Simulation summary

compound & space group & experiment & functional & result \\
\hline
Mn₅Co₂₄ & I-43m, no. 217 & - & r2SCAN & shear modulus 69.2 GPa; Young's modulus 185 GPa; Poisson ratio 0.34; density 8.52 g/cm³; hydrostatic bulk modulus 192 GPa; universal anisotropy index 0.15 \\
CuCr₃(PO₄)₄ & Pm, no. 6 & - & r2SCAN+U & shear modulus 66.2 GPa; Young's modulus 157 GPa; Poisson ratio 0.19; density 3.89 g/cm³; hydrostatic bulk modulus 83.8 GPa; universal anisotropy index 0.09 \\
Ca₂HfPt₇P₃ & I-4m2, no. 119 & - & r2SCAN & shear modulus 56.6 GPa; Young's modulus 152 GPa; Poisson ratio 0.35; density 12.8 g/cm³; hydrostatic bulk modulus 164 GPa; universal anisotropy index 0.03 \\
YSc2Bi2Te & P63/mmc & - & r2SCAN & shear modulus 37 GPa; Young's modulus 92 GPa \\
Y₂RuPt & P4/mmm, no. 123 & - & r2SCAN & shear modulus 46.9 GPa; Young's modulus 125 GPa; Poisson ratio 0.33; density 9.71 g/cm³; hydrostatic bulk modulus 122 GPa; universal anisotropy index 0.04 \\
ScCu₂Al₃ & P6/mmm, no. 191 & - & r2SCAN & shear modulus 81.6 GPa; Young's modulus 197 GPa; Poisson ratio 0.21; density 4.50 g/cm³; hydrostatic bulk modulus 111 GPa; universal anisotropy index 0.03 \\
Sn₂IF₃ & Cmcm, no. 63 & - & r2SCAN & shear modulus 9.0 GPa; Young's modulus 23.5 GPa; Poisson ratio 0.30; density 5.06 g/cm³; hydrostatic bulk modulus 17.1 GPa; universal anisotropy index 2.9 \\
In₃Te₂ & R-3m, no. 166 & - & r2SCAN+rVV10 & shear modulus 20.5 GPa; Young's modulus 52.0 GPa; Poisson ratio 0.27; density 6.61 g/cm³; hydrostatic bulk modulus 37.2 GPa; universal anisotropy index 1.4 \\
Nb₄GaB & P4/mcc, no. 124 & - & r2SCAN & shear modulus 118 GPa; Young's modulus 294 GPa; Poisson ratio 0.25; density 8.13 g/cm³; hydrostatic bulk modulus 197 GPa; universal anisotropy index 0.21 \\
YMgIr₂CuZn & Cm, no. 8 & - & r2SCAN & shear modulus 57 GPa; Young's modulus 151 GPa \\
TiIrS4 & P2/m & - & r2SCAN+rVV10 & shear modulus 27.1 GPa; Young's modulus 68.5 GPa; Poisson ratio 0.26; density 5.60 g/cm³; hydrostatic bulk modulus 37.8 GPa; universal anisotropy index 3.3 \\
Li₄Pt₃Si & R32, no. 155 & - & r2SCAN & shear modulus 39.3 GPa; Young's modulus 104 GPa; Poisson ratio 0.32; density 9.39 g/cm³; hydrostatic bulk modulus 90.9 GPa; universal anisotropy index 1.2 \\
CuSbTe & Pnma, no. 62 & - & r2SCAN+rVV10 & shear modulus 23.3 GPa; Young's modulus 61.1 GPa; Poisson ratio 0.31; density 6.20 g/cm³; hydrostatic bulk modulus 54.8 GPa; universal anisotropy index 0.78 \\
Ti3Ni2Zn3 & P-62m & - & r2SCAN & shear modulus 57.0 GPa; Young's modulus 150 GPa; Poisson ratio 0.32; density 6.65 g/cm³; hydrostatic bulk modulus 136 GPa; universal anisotropy index 0.07 \\
Sc₄MgPd₂Zn & R-3m, no. 166 & - & r2SCAN & shear modulus 32.3 GPa; Young's modulus 86.6 GPa; Poisson ratio 0.34; density 5.27 g/cm³; hydrostatic bulk modulus 89.8 GPa; universal anisotropy index 0.17 \\
ScFeSi₂ & Pbam, no. 55 & ScFeSi2 (Cmce): density 4.52 g/cm³ (X-ray density, X-ray diffraction) & r2SCAN & shear modulus 96.5 GPa; Young's modulus 230 GPa; Poisson ratio 0.19; density 4.59 g/cm³; hydrostatic bulk modulus 123 GPa; universal anisotropy index 0.15 \\
SrV₂(P₂O₇)₂ & P-1, no. 2 & - & r2SCAN+U & shear modulus 39.7 GPa; Young's modulus 101 GPa; Poisson ratio 0.27; density 3.44 g/cm³; hydrostatic bulk modulus 61.6 GPa; universal anisotropy index 2.4 \\
ordered W₀.₂₅Mo₀.₇₅Fe₂ & P3m1, no. 156 & - & r2SCAN & shear modulus 111 GPa; Young's modulus 282 GPa; Poisson ratio 0.27; density 9.78 g/cm³; hydrostatic bulk modulus 207 GPa; universal anisotropy index 0.02 \\
DyNiB₄ & I4/mmm, no. 139 & - & r2SCAN & shear modulus 150 GPa; Young's modulus 359 GPa; Poisson ratio 0.20; density 7.35 g/cm³; hydrostatic bulk modulus 199 GPa; universal anisotropy index 0.18 \\
LaMg₂Ga & Cmcm, no. 63 & - & r2SCAN & shear modulus 29.7 GPa; Young's modulus 73.8 GPa; Poisson ratio 0.24; density 4.33 g/cm³; hydrostatic bulk modulus 45.5 GPa; universal anisotropy index 1.8 \\
BaMg3TiN4 & P-1 & - & r2SCAN & shear modulus 68 GPa; Young's modulus 169 GPa \\
K₂Mn₃V₂O₈(CO₃) & P6₃/m, no. 176 & - & r2SCAN+U & shear modulus 33.8 GPa; Young's modulus 88.2 GPa; Poisson ratio 0.31; density 3.40 g/cm³; hydrostatic bulk modulus 75.4 GPa; universal anisotropy index 0.17 \\
LaThSc₂Bi₂Sb₂ & R-3m, no. 166 & - & r2SCAN & shear modulus 35 GPa; Young's modulus 89 GPa \\
RbBaBiF₆ & P-6, no. 174 & - & r2SCAN+U & shear modulus 27 GPa; Young's modulus 72 GPa \\